{"formula": "intermetallic Ta3Al", "sg": "Cmcm, #63", "xc": "DFT-r2SCAN", "bulk modulus B0 [GPa]": 189}